DFT results

PbBi2SnO6 in #146 was studied in MS-PBEl, where its volume of the unit cell (hexagonal axes, 30 atoms) equals 488.7 Å³. In2GaAl2N5 in #119 was studied in LDA, where its conventional cell volume equals 245.2 Å³, its number of atoms in the cell equals 20 and its volume per atom equals 12.26 Å³. Within PET-OMat-S (machine-learned potential), PbCrO2 in #123 is found to have a cell volume of 59.96 Å³ and a number of formula units Z of 1. Ba2Mn2Sb2O in #194 was studied in PBE, where its unit cell volume equals 391.8 Å³, its number of atoms in the cell equals 14 and its volume per atom equals 27.99 Å³. SnSi2Te6 in #15 was studied in r²SCAN+rVV10, where its cell volume V equals 1238 Å³, its number of formula units Z equals 4 and its volume per atom equals 34.39 Å³. Within r²SCAN+rVV10, MgTi4SnC2 in P-6m2 is found to have a cell volume (8 atoms) of 120.7 Å³. Within SevenNet-0 (machine-learned potential), LiI3O8 in #81 is found to have a cell volume (24 atoms) of 380.0 Å³. CsGeVS5 in #2 was studied in r2SCAN, where its cell volume V equals 434.6 Å³ and its number of formula units Z equals 2. Sn2GeSiO8 in #6 was studied in PBEsol, where its unit-cell volume (12 atoms) equals 124.4 Å³. KAgRuCl6 in #149 was studied in PBEsol, where its volume of the unit cell equals 247.2 Å³ and its number of formula units Z equals 1. Within SevenNet-0 (machine-learned potential), K2ZnGeSe4 in #125 is found to have a cell volume V of 443.4 Å³, a number of formula units Z of 2 and a volume per atom of 27.71 Å³. Within PBEsol, Al2PAs in #8 is found to have a unit cell volume of 346.4 Å³, a number of atoms in the cell of 16 and a volume per atom of 21.65 Å³.